Computed values

Crystal, Symmetry, Method, Wavelength (dip in reflectance) [nm], Reflectance (dip in reflectance) [%]
Cu4AgZn5, P4/mmm, DFT (r2SCAN), 500, 34